When La3PdAu2Hg2In (Amm2) is calculated with r2SCAN, the electronic density of states at the Fermi level N(EF) is 0.67 per eV per atom.